DFT results

1. Hg2SnSiAs4 (I-4): r2SCAN+rVV10 isochoric heat capacity (50 K) 77.6 J/(mol K), isochoric heat capacity (100 K) 131.2 J/(mol K), isochoric heat capacity (200 K) 173.6 J/(mol K), isochoric heat capacity (298 K) 186.4 J/(mol K), isochoric heat capacity (600 K) 196.0 J/(mol K), isochoric heat capacity (1000 K) 198.4 J/(mol K)
2. half-Heusler NiScSb: r2SCAN meta-GGA isochoric heat capacity (50 K) 15.0 J/(mol K), isochoric heat capacity (100 K) 43.2 J/(mol K), isochoric heat capacity (200 K) 64.2 J/(mol K), isochoric heat capacity (298 K) 69.6 J/(mol K), isochoric heat capacity (600 K) 73.5 J/(mol K), isochoric heat capacity (1000 K) 74.4 J/(mol K)
3. B2 FeRh (Pm-3m): r2SCAN meta-GGA isochoric heat capacity (50 K) 10.4 J/(mol K), isochoric heat capacity (100 K) 29.4 J/(mol K), isochoric heat capacity (200 K) 43.0 J/(mol K), isochoric heat capacity (298 K) 46.6 J/(mol K), isochoric heat capacity (600 K) 49.0 J/(mol K), isochoric heat capacity (1000 K) 49.6 J/(mol K)
4. BaSrAs2 (P-62m): r2SCAN+rVV10 isochoric heat capacity (50 K) 46.8 J/(mol K), isochoric heat capacity (100 K) 78.8 J/(mol K), isochoric heat capacity (200 K) 93.6 J/(mol K), isochoric heat capacity (298 K) 96.8 J/(mol K), isochoric heat capacity (600 K) 99.2 J/(mol K), isochoric heat capacity (1000 K) 99.6 J/(mol K)
5. AlSiAsS (P3m1): r2SCAN+rVV10 isochoric heat capacity (50 K) 18.0 J/(mol K), isochoric heat capacity (100 K) 41.6 J/(mol K), isochoric heat capacity (200 K) 72.0 J/(mol K), isochoric heat capacity (298 K) 84.8 J/(mol K), isochoric heat capacity (600 K) 95.6 J/(mol K), isochoric heat capacity (1000 K) 98.4 J/(mol K)
6. In₃Bi₃Se₈ (R-3m, no. 166): r2SCAN+rVV10 isochoric heat capacity (50 K) 188 J/(mol K), isochoric heat capacity (100 K) 287 J/(mol K), isochoric heat capacity (200 K) 332 J/(mol K), isochoric heat capacity (298 K) 342 J/(mol K), isochoric heat capacity (600 K) 347 J/(mol K), isochoric heat capacity (1000 K) 349 J/(mol K)
7. ordered W₀.₂₅Mo₀.₇₅ (Fm-3m, no. 225): r2SCAN meta-GGA isochoric heat capacity (50 K) 4.3 J/(mol K), isochoric heat capacity (100 K) 14.0 J/(mol K), isochoric heat capacity (200 K) 21.3 J/(mol K), isochoric heat capacity (298 K) 23.2 J/(mol K), isochoric heat capacity (600 K) 24.5 J/(mol K), isochoric heat capacity (1000 K) 24.8 J/(mol K)
8. Th₂Rb₂S₅ (Cmce, no. 64): r2SCAN+rVV10 isochoric heat capacity (50 K) 80.1 J/(mol K), isochoric heat capacity (100 K) 147.6 J/(mol K), isochoric heat capacity (200 K) 197.1 J/(mol K), isochoric heat capacity (298 K) 211.5 J/(mol K), isochoric heat capacity (600 K) 221.4 J/(mol K), isochoric heat capacity (1000 K) 223.2 J/(mol K)
9. Ag2GeTe3 (Cmc21): r2SCAN+rVV10 isochoric heat capacity (50 K) 78.0 J/(mol K), isochoric heat capacity (100 K) 118.8 J/(mol K), isochoric heat capacity (200 K) 140.4 J/(mol K), isochoric heat capacity (298 K) 145.2 J/(mol K), isochoric heat capacity (600 K) 148.8 J/(mol K), isochoric heat capacity (1000 K) 149.4 J/(mol K)
10. SrBOF₃ (P2₁/c, no. 14): r2SCAN meta-GGA isochoric heat capacity (50 K) 21.6 J/(mol K), isochoric heat capacity (100 K) 52.2 J/(mol K), isochoric heat capacity (200 K) 86.4 J/(mol K), isochoric heat capacity (298 K) 105.6 J/(mol K), isochoric heat capacity (600 K) 132.6 J/(mol K), isochoric heat capacity (1000 K) 142.8 J/(mol K)
11. ZrHf₂N₂ (R-3m, no. 166): r2SCAN meta-GGA isochoric heat capacity (50 K) 20.5 J/(mol K), isochoric heat capacity (100 K) 52.0 J/(mol K), isochoric heat capacity (200 K) 87.0 J/(mol K), isochoric heat capacity (298 K) 103.5 J/(mol K), isochoric heat capacity (600 K) 118.5 J/(mol K), isochoric heat capacity (1000 K) 122.5 J/(mol K)
12. NbFeSb (niobium iron antimonide) (F-43m, no. 216): r2SCAN meta-GGA isochoric heat capacity (50 K) 12.9 J/(mol K), isochoric heat capacity (100 K) 39.0 J/(mol K), isochoric heat capacity (200 K) 61.8 J/(mol K), isochoric heat capacity (298 K) 68.4 J/(mol K), isochoric heat capacity (600 K) 73.2 J/(mol K), isochoric heat capacity (1000 K) 74.1 J/(mol K)